{"formula": "BaCuFTe", "sg": "#129", "xc": "PBE+D3(BJ)", "volume of the conventional unit cell [Å³]": 180.5, "number of formula units Z": 2}
{"formula": "Br₂CuFNb", "sg": "#10", "xc": "PET-OMat-S (machine-learned potential)", "remark": "doubtful: it relaxed to a cell whose proportions differ from the given one's by over 8%", "cell volume V (5 atoms) [Å³]": 112.3}
{"formula": "NiAg2CuAl4", "sg": "P3m1", "xc": "GGA-PBEsol", "unit cell volume (Z = 1) [Å³]": 119.0}
{"formula": "La₂Ni₂O₇", "sg": "#227", "xc": "GGA-PBEsol", "unit cell volume (88 atoms) [Å³]": 1050, "volume per atom [Å³]": 11.93}
{"formula": "CaV2(AsO4)2F2", "sg": "C2", "xc": "r²SCAN+U", "unit cell volume [Å³]": 391.2, "number of atoms in the cell": 30, "volume per atom [Å³]": 13.04}
{"formula": "La₃NiRh₂Sn₃", "sg": "#189", "xc": "HSE", "unit cell volume (9 atoms) [Å³]": 201.9}
{"formula": "GeInLa₂", "sg": "#38", "xc": "r²SCAN+SOC", "unit cell volume (Z = 2) [Å³]": 239.9, "volume per atom [Å³]": 29.99}
{"formula": "MnO₃Rb₃", "sg": "#2", "xc": "r²SCAN", "volume of the conventional unit cell (14 atoms) [Å³]": 282.9}
{"formula": "AlInO₄Zn", "sg": "#160", "xc": "SevenNet-l3i5 (machine-learned potential)", "unit cell volume (hexagonal axes) [Å³]": 244.2, "number of formula units Z": 3}
{"formula": "BCNbTaW₂", "sg": "#1", "xc": "GGA-PBEsol", "unit-cell volume [Å³]": 158.6, "number of formula units Z": 2}
{"formula": "bismuth trisulfide (Bi₂S₃)", "sg": "#14", "xc": "DFT-LDA", "unit-cell volume [Å³]": 479.9, "number of atoms in the cell": 20, "volume per atom [Å³]": 24.00}
{"formula": "CuPt₃", "sg": "#123", "xc": "OFR2", "cell volume V [Å³]": 56.90, "number of formula units Z": 1, "volume per atom [Å³]": 14.22}
{"formula": "nickel metaborate (NiB₂O₄)", "sg": "#15", "xc": "GGA-PBE", "unit cell volume [Å³]": 220.1, "number of formula units Z": 4}
{"formula": "CsNbO₁₃Ti₃Zr₂", "sg": "#2", "xc": "r²SCANh", "unit cell volume [Å³]": 1381, "number of atoms in the cell": 80}
{"formula": "CuMo₅", "sg": "#12", "xc": "r²SCAN", "unit-cell volume [Å³]": 182.8, "number of atoms in the cell": 12, "volume per atom [Å³]": 15.23}
{"formula": "SrCaCuSb", "sg": "I-4m2", "xc": "GGA-PBEsol", "cell volume V [Å³]": 214.4, "number of formula units Z": 2}